Calculated properties

At the r2SCAN meta-GGA level, rhombohedral CuAg7O4 (R-3m, no. 166) shows a unit-cell volume (hexagonal axes, Z = 3) of 616.5 Å³ and a volume per atom of 17.12 Å³.
According to MACE-MPA-0 (machine-learned potential), rhombohedral Pb5SnZnTe7 (R3m, no. 160) has a unit-cell volume (hexagonal axes, Z = 3) of 1417 Å³ and a volume per atom of 33.73 Å³.
At the GGA-PBEsol level, B2 CoAl (Pm-3m) shows a unit-cell volume of 22.48 Å³ and a number of atoms in the cell of 2.
At the GGA-PBEsol level, NaLiC2N2 (Pmc21) shows a unit-cell volume of 256.4 Å³ and a number of atoms in the cell of 12.